Q: What does r²SCAN+rVV10 give for a Cu3Au-type VIr3(110)/cubic InSb(110) junction (remark: this method failed a lab check: work of separation)?
A: The work of separation is 3.06 J/m².

Q: What does r²SCAN+rVV10 give for C18H14FNO3S (P-1)?
A: The volume is 9.9 Å³ per atom.

Task: estimate the DFT-r2SCAN result for tetragonal BaGa2Sn2 (I4/mmm).
Answer: quadrupole coupling size (Ga) 17.9 MHz, highest NQR line (Ga) 8.94 MHz, field gradient Vzz (Sn) -17.3 ×10²¹ V/m² and field gradient's asymmetry (Sn) 0.00

Task: estimate the DFT-HSE06 result for orthorhombic Li3P7 (P212121).
Answer: electronic permittivity 5.95, refractive index 2.44, birefringence 0.018, reflectance below the gap 0.175 and electronic polarisability 29.3 Å³ per formula unit

Task: estimate the r²SCAN+rVV10 with HSE06 band edges result for a Ca vacancy defect (Vac_Ca) in tetragonal ordered Sr0.5Ca0.5Se (P4/nmm).
Answer: unpaired electrons (charge +2) 0.00, unpaired electrons (charge -1) 1 and unpaired electrons (charge -2) 0.00

Q: What does r²SCAN+rVV10 give for MnGaAlSe4 (I-4)?
A: The rms displacement at 298 K (Mn, c) is 0.126 Å, the rms displacement at 298 K (Mn, perpendicular to c) is 0.113 Å, the rms displacement at 298 K (Ga, c) is 0.099 Å, the rms displacement at 298 K (Ga, perpendicular to c) is 0.112 Å, the rms displacement at 298 K (Al, c) is 0.102 Å and the rms displacement at 298 K (Al, perpendicular to c) is 0.102 Å.

Task: estimate the r²SCAN+U result for the (0001) rhombohedral CuCoO3 surface (R-3) (Cu termination above 3 O, from the bulk band edges).
Answer: surface ionization energy 6.21 eV

Q: What does DFT-r2SCAN give for tetragonal K2HgSnSe4 (I-42m)?
A: The computed band gap is 1.96 eV.
As measured, K2HgSnSe4 (tetragonal) has a band gap of 2.01 eV.

Task: estimate the DFT-r2SCAN result for orthorhombic BaCuZn2 (Cmcm).
Answer: elastic constant (C44) 12.3 GPa, elastic constant (C55) 37.9 GPa and elastic constant (C66) 9.2 GPa

Task: estimate the DFT-r2SCAN result for LaCuAs2 (R-3m).
Answer: lowest optical phonon at the zone centre (negative if imaginary) 93.37 cm⁻¹

Task: estimate the r²SCAN+rVV10 result for orthorhombic Cs2Au2SnS4 (Fddd).
Answer: electrons per atom (filled shells, Sn 5p) 2.1, electrons per atom (filled shells, S 3p) 4.8 and band centre from the valence band top (filled shells, S 3p) -2.05 eV

Task: estimate the DFT-PBEsol result for orthorhombic PNbO4 (Cmcm).
Answer: lowest optical phonon at the zone centre (negative if imaginary) -138.7 cm⁻¹, mean electronic relative permittivity 4.533 and long-wavelength refractive index (mean over directions) 2.129

Task: estimate the r²SCAN+rVV10 result for triclinic C11H9AgClN3S (P-1).
Answer: electron mass (at 12° from [10−1]) 3.3 m_e, electron mass (at 28° from [1−11]) 18 m_e and electron mass (at 26° from the normal to the ac plane) 29 m_e

Q: What does r²SCAN+rVV10 give for orthorhombic La7SbAs5 (Cmcm)?
A: The energy above hull is 5 meV/atom, the cohesive energy is 5.33 eV/atom, the density is 6.03 g/cm³ and the formation energy with spin-orbit coupling is -1.661 eV/atom.

Q: What does DFT-r2SCAN give for the (010) monoclinic Tm4Ni2InGe4 surface (C2/m) (Tm4Ni2InGe4 termination above Tm4Ni2InGe4)?
A: The surface energy is 1.69 J/m².

Task: estimate the r²SCAN+U+rVV10 result for monoclinic NaTlCoCl4 (P21/m).
Answer: distance to the next valence band of its spin 0.00 eV

Task: estimate the r²SCAN+rVV10 result for monoclinic C16H16ClNO3S (P21).
Answer: energy above hull 238 meV/atom, cohesive energy 4.87 eV/atom and density 1.48 g/cm³

Q: What does r²SCAN + SOC give for C20H28Cd3N2O20 (P-1)?
A: The valence spin splitting is 0.00 meV, the valence spin splitting coefficient α is 0.00 eV Å, the conduction spin splitting is 0.00 meV and the conduction spin splitting coefficient α is 0.00 eV Å.

Q: What does DFT-r2SCAN give for Ca2SiS4 (Pnma) (at 600 K)?
A: The frequency below which heat is carried in 100 nm grains (50%) is 61 cm-1 and the frequency below which heat is carried in 100 nm grains (90%) is 166 cm-1.

Task: estimate the r²SCAN with HSE06 band edges result for Fe on Mo's site in Ag2Mo2O7 (P-1) (site 2i at 0.33 0.32 0.75).
Answer: zero phonon line (hole capture at charge -2) 2.07 eV, relaxation energy (hole capture at charge -2) 0.72 eV, mean phonon energy (hole capture at charge -2) 50 meV, lower bound on the Huang Rhys factor (hole capture at charge -2) 14.4 and emission peak if radiative (hole capture at charge -2) 1.35 eV

Task: estimate the DFT-r2SCAN result for orthorhombic W5RhIr6 (Immm).
Answer: electrons per atom (filled shells, W 5d) 4.9, band centre from the Fermi level (filled shells, W 5d) -3.47 eV, electrons per atom (filled shells, Rh 4d) 8.2, band centre from the Fermi level (filled shells, Rh 4d) -3.36 eV, electrons per atom (filled shells, Ir 5d) 7.8 and band centre from the Fermi level (filled shells, Ir 5d) -3.81 eV

Task: estimate the r²SCAN+rVV10 result for trigonal LiTlTcCl6 (P-31c).
Answer: energy above hull 57 meV/atom, cohesive energy 3.40 eV/atom, density 3.60 g/cm³ and formation energy with spin-orbit coupling -1.321 eV/atom

Task: estimate the DFT-r2SCAN result for monoclinic LaGaGe (Cc).
Answer: nearest neighbours (Ga–Ge) 2.45 Å and nearest neighbours (La–Ga) 3.15 Å

Task: estimate the DFT (LDA) result for hexagonal TiAs (P-6m2).
Answer: volume 16.6 Å³ per atom

Task: estimate the r²SCAN+rVV10 result for a tetragonal TiSb2(101)/tetragonal ScVO4(101) junction (remark: this method failed a lab check: work of separation).
Answer: work of separation 1.11 J/m²

Q: What does r²SCAN+rVV10 give for rhombohedral La8Ir3Te4S (R-3m)?
A: The permittivity at 633 nm (ε1) is 11 and the permittivity at 633 nm (ε2) is 4.1.

Q: What does r²SCAN+rVV10 give for triclinic C14H13BrF4N2O (P-1)?
A: The energy of formation is -0.34 eV per atom.

Task: estimate the DFT-r2SCAN result for monoclinic Sr2LaSbO6 (P21/c).
Answer: mean Bader basin volume (Sr) 17.1 Å³, mean Bader basin volume (La) 18.0 Å³, mean Bader basin volume (Sb) 9.0 Å³ and mean Bader basin volume (O) 15.0 Å³

Q: What does MS1 give for tetragonal KBiSe2 (P4/mbm)?
A: The density of states within about 0.2 eV of the Fermi level is 0.573 states/eV per atom.

Task: estimate the DFT-r2SCAN result for orthorhombic CaAu5Ge2 (Immm).
Answer: width of hyperbolic range 0.00 eV and mean interband ε2 from 800 to 2500 nm 33

Q: What does DFT-r2SCAN give for orthorhombic Hf3Ni2IrCu3Al3 (Imm2)?
A: The density is 10.63 g/cm³, the mean distance to the nearest neighbour is 2.617 Å, the lattice constant a is 4.355 Å, the lattice constant b is 13.00 Å, the lattice constant c is 6.161 Å and the mean distance from Ir to its 8 nearest neighbours is 2.701 Å.

Q: What does r²SCAN+rVV10 give for a MgCu2-type NdPt2(110)/cubic TaN(100) junction?
A: The work of separation is 2.28 J/m², the shortest distance across is 2.25 Å and the contact potential is 0.759 eV.